DFT results

Formula, Space group, Method, Remark, Result
CoCu4, R-3m, r2SCAN meta-GGA, -, conventional cell volume (hexagonal axes) 170.2 Å³; number of atoms in the cell 15
Al7BN8, Cm, r2SCAN meta-GGA, -, conventional cell volume (Z = 2) 313.9 Å³
cubic boron arsenide, -, DFT (PBEsol), -, cell volume V 108.4 Å³; number of atoms in the cell 8
Ge3Mo2O12, P21/c, r2SCAN+rVV10, -, cell volume (Z = 2) 353.9 Å³
intermetallic MgHfIr2, Fm-3m, rev-vdW-DF2, -, unit cell volume 258.8 Å³; number of atoms in the cell 16
Ge7S5Se2, C2/m, DFT (PBEsol), -, cell volume V (Z = 2) 552.3 Å³
AlBiO2 (aluminum bismuth oxide), C2/m, r2SCAN meta-GGA, -, conventional cell volume 109.3 Å³; number of atoms in the cell 8
TiO2, P3221, DFT (PBEsol), -, conventional cell volume 176.9 Å³; number of atoms in the cell 9
β-Y2NCl3, -, MS1, -, volume of the unit cell 579.1 Å³; number of atoms in the cell 24
Sr5Ca3Mn7FeO24, Cm, r2SCAN+U, -, volume of the unit cell 865.6 Å³; number of formula units Z 2
intermetallic NbRuRhPt, Pmmm, r2SCAN meta-GGA, -, volume of the unit cell (Z = 1) 59.18 Å³
carbon disulfide, Pnma, HSE06+D3, -, cell volume V 357.7 Å³; number of formula units Z 4
BaSrHf2O6 (barium strontium hafnium oxide), P4/mmm, MACE-MPA-0 (machine-learned potential), -, unit cell volume 145.3 Å³; number of atoms in the cell 10
Ac6RuI10 (actinium ruthenium iodide), P-1, r2SCAN+rVV10, -, unit cell volume 767.4 Å³; number of atoms in the cell 17
Sr8RuPtO12 (strontium ruthenium platinum oxide), R-3, DFT (PBEsol), -, cell volume (hexagonal axes) 961.9 Å³; number of atoms in the cell 66
manganese(II) bromide, P42/mnm, rev-vdW-DF2, not the ground state, conventional cell volume (6 atoms) 159.8 Å³
intermetallic Co2Pt3, R-3m, PET-OMat-S (machine-learned potential), -, "unit cell volume (hexagonal axes, 15 atoms) 210.1 Å³"
TaMoP2Cl2, P-6m2, PBE+D3(BJ), -, volume of the unit cell 103.8 Å³; number of formula units Z 1; volume per atom 17.31 Å³
Mo4Cr3WMn4Al4, P-43m, SevenNet-0 (machine-learned potential), -, volume of the unit cell 218.1 Å³; number of formula units Z 1; volume per atom 13.63 Å³
Tm2CuFeO6, P21/c, r2SCAN+U, -, volume of the unit cell (20 atoms) 215.2 Å³
ordered Ga0.4Al0.6P, Imm2, MACE-MPA-0 (machine-learned potential), -, cell volume V (20 atoms) 416.0 Å³; volume per atom 20.80 Å³
PtNiB2, Pmn21, optB86b-vdW, -, unit cell volume (Z = 2) 77.84 Å³; volume per atom 9.730 Å³
KTlSO4, Pnma, DFT (PBEsol), -, unit-cell volume (28 atoms) 451.6 Å³; volume per atom 16.13 Å³
Zr10AlSi6Sn, P-31m, r2SCAN meta-GGA, -, unit cell volume 341.6 Å³; number of formula units Z 1